First-principles data

[phonons alone in PBEsol, at 300 K, with spin-orbit coupling] FeB-type HfB [Pnma]: electron-phonon resistivity at room temperature (SOC included) = 17.88 micro-ohm cm, electron λ_mfp (300 K, with SOC) = 6.8 nm